Computed values

Y2P4O13 (space group C2221), at 300 K
functional: r²SCAN
median group velocity of heat-carrying phonons: 2.9 km s⁻¹

Ca5Sb4 (space group Cmce, orthorhombic)
functional: r²SCAN+rVV10
d_NN(Sb–Sb): 2.87 Å
NN Ca–Sb separation: 3.15 Å

SrCa2N2 (space group P-3m1, trigonal)
functional: GGA-PBEsol
computed widest DOS gap near the Fermi level E_F: 1.648 eV
computed energy gap between occupied and unoccupied states: 1.648 eV

UTeSe (space group Pnma, orthorhombic)
functional: r²SCAN+rVV10
crystallographic density D_x: 9.36 g/cc

CuFeTeO6 (space group P4_2nm, tetragonal)
functional: r²SCAN+U and HSE06
ω_LO,max: 736 cm^-1

Ge3Te4 (space group R-3m)
functional: r²SCAN+rVV10
magnetic moment per atom: 0.0 μB per atom

Cu3(SeO3)2Cl2 (space group C2/m, monoclinic)
functional: r²SCAN+rVV10
slope of E_g versus pressure: -99.8 meV/GPa
computed band gap volume deformation potential: 2.43 eV
computed change in the smallest direct energy gap per unit volumetric strain: 2.74 eV
slope of ln(magnetic moment) vs. ln(volume): 0.00
K: 24.3 GPa

NbCoB2 (010) (space group Pnma, orthorhombic), 7.9 Å thick layer
functional: HISS
near-Fermi-level density of states (DOS, window half-width ≈ 0.2 eV): 0.268 states/eV per atom

Mg5Ti (space group Pmma, orthorhombic)
functional: r²SCAN
average Bader volume per Mg atom: 18.7 Å³
average Bader volume per Ti atom: 34.3 Å³

La2CuSbS5 (space group Cmc21)
functional: r²SCAN + SOC
valence-band spin splitting: 23 meV
spin splitting of the conduction band: 43 meV

Ag2CuSiSSe3 (space group Cm, monoclinic), fixed Ag2CdSiSSe3 cell
functional: GGA-PBEsol
remark: without LO-TO splitting
maximum zone-center phonon frequency (no LO-TO splitting): 405 cm^-1

Ba2GeSe2S2 (space group P2_1/m, monoclinic), fixed Ba2SiSe2S2 cell
functional: vdW-DF-cx
average electron effective mass: 0.57 m₀

Co5Pd3 (space group I4/mmm)
functional: GGA-PBEsol
near-Fermi-level density of states (DOS, window half-width ≈ 0.4 eV): 1.117 states/eV per atom
spin polarization near the Fermi level: -70.42 %
maximum site-projected spin moment: 1.850 μ_B

SrGa3CmO7 (space group Cmm2, orthorhombic)
functional: r²SCAN
average Bader volume per Sr atom: 17.3 Å³
average Bader volume per Ga atom: 8.9 Å³
Bader basin volume averaged over Cm sites: 17.9 Å³
average Bader volume per O atom: 15.3 Å³

β-PbF2
functional: vdW-DF3-opt2
formation enthalpy: -2.5 eV per atom
lab value: formation enthalpy -675.99 kJ/mol (β, 298.15 K)

ZnMnSnF6 (space group P-31c, trigonal)
functional: r²SCAN+U
shear modulus of elasticity: 21.1 GPa
elastic modulus: 57.5 GPa
Poisson's ratio: 0.37
crystallographic density D_x: 4.49 g/cc
K: 67.4 GPa
universal anisotropy index A^U: 1.3